Simulation summary

Sn3Cr2Si in C2 / r²SCAN (remark: not the ground state; doubtful: it relaxed to a cell whose proportions differ from the given one's by over 8%) / volume of the unit cell: 251.1 Å³ / number of formula units Z: 2
Ca2SnTe3 in Immm / MACE-MPA-0 (machine-learned potential) / volume of the unit cell: 398.0 Å³ / number of atoms in the cell: 12
CsSbF4 in C2 / LDA (remark: doubtful: it relaxed to a cell whose proportions differ from the given one's by over 8%) / volume of the unit cell: 231.0 Å³ / number of formula units Z: 2
Hf2Ta2C3 in C2/m / r²SCAN / volume of the unit cell (Z = 2): 185.9 Å³
Ru6Zr5Hf in Immm / r²SCAN / volume of the unit cell (Z = 2): 413.8 Å³
ZnMo4SiC2 in P-6m2 / HSE06 / volume of the unit cell (8 atoms): 102.9 Å³
Nb4HfN5 in I4/m / SevenNet-l3i5 (machine-learned potential) / volume of the unit cell (Z = 2): 224.1 Å³ / volume per atom: 11.21 Å³
SnCdK2 in Cmcm / r²SCAN / volume of the unit cell: 605.4 Å³ / number of atoms in the cell: 16
PtTe in P63/mmc / vdW-DF3-opt1 / volume of the unit cell (4 atoms): 87.71 Å³
Sn4Sr4O11 in P1 / r²SCAN / volume of the unit cell: 268.9 Å³ / number of formula units Z: 1
RuZr in Cmcm / HSE06 / volume of the unit cell: 278.4 Å³ / number of formula units Z: 8
Sn2HfS2Se4 in Cm / rev-vdW-DF2 / volume of the unit cell: 451.3 Å³ / number of formula units Z: 2 / volume per atom: 25.07 Å³
Ga2Ni3Mn in P-3m1 / OFR2 / volume of the unit cell: 70.44 Å³ / number of formula units Z: 1
ZnHgSe2 in P3m1 / PET-OMat-S (machine-learned potential) / volume of the unit cell: 108.4 Å³ / number of atoms in the cell: 4
Ti3Cu in P4/mmm / r²SCAN / volume of the unit cell (4 atoms): 62.72 Å³ / volume per atom: 15.68 Å³
Al3Ag2La in P6/mmm / MACE-MPA-0 (machine-learned potential) / volume of the unit cell: 120.3 Å³ / number of atoms in the cell: 6